Calculated properties

Compound	Space group	Theory	Result
tetragonal Al<sub>2</sub>S<sub>3</sub>	I4<sub>1</sub>md	PBEsol	volume of the conventional unit cell (20 atoms) 471.5 Å³; volume per atom 23.57 Å³
monoclinic Cd<sub>3</sub>Zn<sub>3</sub>S<sub>4</sub>Se<sub>2</sub>	Cm	Stillinger-Weber (force field)	volume of the conventional unit cell (Z = 2) 557.6 Å³